First-principles data

When Mg3CaO4 (Pm-3m, no. 221) is calculated with DFT (LDA) (remark: doubtful: it includes the strain energy of another functional's geometry), the enthalpy of mixing ΔH_mix from the Fm-3m end members CaO and MgO is 138.9 meV per atom.